Simulation summary

formula, symmetry, method, result
Ca3H4O8Si2V2, P-1, r2SCAN, cell volume V (19 atoms) 222.1 Å³
Cs2I6Mn, Fm-3m, r2SCAN+rVV10, cell volume V 1443 Å³; number of formula units Z 4
Be3Te13Zn10, R3, r2SCAN+rVV10, cell volume (hexagonal axes) 2087 Å³; number of formula units Z 3; volume per atom 26.76 Å³
LaWN3, R3c, r2SCAN+D4, unit cell volume (hexagonal axes) 385.5 Å³; number of atoms in the cell 30
Ag6N2O6SSe, R3, r2SCAN+rVV10, "volume of the unit cell (hexagonal axes, 48 atoms) 677.8 Å³"
zircon-type O4ScV, -, optB88-vdW, unit cell volume 286.1 Å³; number of formula units Z 4
TlCdSbCl6, P312, PBEsol, volume of the unit cell 276.3 Å³; number of atoms in the cell 9; volume per atom 30.70 Å³
antiperovskite ClLi3O, -, r2SCAN, volume of the conventional unit cell 56.56 Å³; number of atoms in the cell 5; volume per atom 11.31 Å³